Computed values

We ran DFT-HSE06 on AlN (space group Fm-3m) and found that its unit-cell volume (Z = 4) is 65.48 Å³.
We ran WC on Sr4Al3In (space group No. 6) and found that its unit-cell volume is 286.7 Å³ and its number of formula units Z is 1.
When P2OS2 (space group No. 36) is calculated with r2SCAN+D3(BJ), the unit-cell volume (Z = 4) is 400.2 Å³.
We ran DFT-r2SCAN on Ag3O (space group No. 164) and found that its unit-cell volume is 59.72 Å³ and its number of atoms in the cell is 4.
When Ba2Mg4GaSn3 (space group No. 115) is calculated with DFT-PBEsol, the unit-cell volume (10 atoms) is 276.1 Å³.
When MnFePtCo (space group Pmmm) is calculated with DFT-PBE, the unit-cell volume (4 atoms) is 50.52 Å³.
When SrCaNb2O6 (space group No. 25) is calculated with DFT-r2SCAN, the unit-cell volume is 569.2 Å³ and the number of formula units Z is 4.
We ran DFT-r2SCAN on Rh3Ir5 (space group No. 25) and found that its unit-cell volume is 112.2 Å³ and its number of atoms in the cell is 8.
When Ag5IO6 (space group R-3c) is calculated with vdW-DF-cx, the unit-cell volume (hexagonal axes) is 968.4 Å³, the number of atoms in the cell is 72 and the volume per atom is 13.45 Å³.
When YNiGa3 (space group No. 119) is calculated with DFT-r2SCAN, the unit-cell volume (10 atoms) is 170.5 Å³.
When RbAlSe2 (space group C2/c) is calculated with HSEsol, the unit-cell volume (Z = 16) is 1866 Å³.
When InTlBi2 (space group No. 122) is calculated with PET-MAD-S 1.6 (machine-learned potential), the unit-cell volume (Z = 4) is 634.5 Å³.
We ran PBE+D3 on Ga2AlAs2Bi (space group No. 119) and found that its unit-cell volume is 314.7 Å³ and its number of formula units Z is 2.
When Ca7Bi3O2 (space group No. 139) is calculated with DFT-r2SCAN, the unit-cell volume (Z = 2) is 604.5 Å³ and the volume per atom is 25.19 Å³.
When Ba2FeVO5 (space group No. 65) is calculated with r2SCAN+U, the unit-cell volume is 251.6 Å³, the number of formula units Z is 2 and the volume per atom is 13.98 Å³.
We ran rVV10 on Li2SeI6 (space group No. 148) and found that its unit-cell volume (hexagonal axes) is 895.8 Å³, its number of atoms in the cell is 27 and its volume per atom is 33.18 Å³.
When KMgCoFe3O8 (space group No. 143) is calculated with DFT-HSE06, the unit-cell volume is 177.9 Å³ and the number of atoms in the cell is 14.
When AgGaTe2 (space group No. 166) is calculated with DFT-PBEsol, the unit-cell volume (hexagonal axes, 12 atoms) is 285.8 Å³.
When CdHgS2 (space group R3m) is calculated with PBE+D3+SOC, the unit-cell volume (hexagonal axes, 12 atoms) is 299.4 Å³.
We ran DFT-r2SCAN on Ca2Ni9Ga (space group Cmmm) and found that its unit-cell volume (Z = 2) is 327.1 Å³.
When Ca2PbCl6 (space group No. 162) is calculated with HSE06+D3, the unit-cell volume is 268.4 Å³, the number of formula units Z is 1 and the volume per atom is 29.82 Å³.
We ran DFT-PBE on LiBa2Bi3 (space group No. 107) and found that its unit-cell volume (12 atoms) is 424.4 Å³ and its volume per atom is 35.37 Å³.
When rhombohedral perovskite CsGeBr3 is calculated with DFT-PBE, the unit-cell volume (hexagonal axes, Z = 3) is 568.1 Å³ and the volume per atom is 37.87 Å³.
We ran DFT-r2SCAN on Co2Zn2Ge (space group P-3m1) and found that its unit-cell volume is 66.33 Å³ and its number of atoms in the cell is 5.
When LaMoN2 (space group No. 123) is calculated with DFT-r2SCAN, the unit-cell volume is 57.59 Å³ and the number of atoms in the cell is 4.
We ran DFT-r2SCAN on SrCaGaTaO6 (space group No. 7) and found that its unit-cell volume (20 atoms) is 237.8 Å³.
When NbBr5 (space group No. 2) is calculated with B3LYP (remark: it relaxed far from the starting structure), the unit-cell volume (Z = 2) is 1461 Å³ and the volume per atom is 121.7 Å³.
When BaEu2F8 (space group No. 12) is calculated with DFT-r2SCAN, the unit-cell volume (22 atoms) is 323.2 Å³.
When K2PaF6 (space group No. 189) is calculated with DFT-r2SCAN, the unit-cell volume (9 atoms) is 139.6 Å³.
When body-centered cubic Ag is calculated with GFN1-xTB (tight binding), the unit-cell volume (2 atoms) is 38.10 Å³.
We ran rVV10 on C6H6BrN (space group No. 11) and found that its unit-cell volume is 304.9 Å³ and its number of atoms in the cell is 28.
When MgScCu (space group No. 63) is calculated with DFT-r2SCAN, the unit-cell volume (Z = 4) is 218.1 Å³ and the volume per atom is 18.18 Å³.